compound, space group, method, result
TiAgLi2F8, Cmmm, r²SCAN, unit cell volume 281.8 Å³; number of formula units Z 2; volume per atom 11.74 Å³
SrCo2As2, I4/mmm, GGA-PBE, unit cell volume 184.3 Å³; number of atoms in the cell 10